Compound; Functional; Width of the hyperbolic range of photon energy [eV]; Chroma C*; Lightness L*; Redness a*; Yellowness b*; Least plasma energy over polarisations [eV]
L12 Al3Lu; r²SCAN; 0.00; 2; 83; -2; 0.0; 6.20